- Mg3La [#194]: HSE06 unit cell volume (Z = 2) 221.3 Å³